Simulation summary

Task: estimate the r2SCAN result for Cs4SSe in R-3m, #166.
Answer: static permittivity 6.6